At the r2SCAN+rVV10 level, monoclinic Hf5S10Sn2Te2 (space group C2/m, monoclinic) shows a volume of the conventional unit cell (38 atoms) of 950.4 Å³ and a volume per atom of 25.01 Å³.

At the PBEsol level, Ba2Ag4CuGe3 (space group P-4m2) shows a volume of the conventional unit cell (Z = 1) of 219.3 Å³ and a volume per atom of 21.93 Å³.

According to r²SCAN, rhombohedral lithium azide (space group R-3m, rhombohedral) has a volume of the conventional unit cell (hexagonal axes) of 129.3 Å³ and a number of formula units Z of 3.

At the PBEsol level, rhombohedral Al2InN5Sc2 (space group R-3m, rhombohedral) shows a volume of the conventional unit cell (hexagonal axes) of 308.7 Å³ and a number of formula units Z of 3.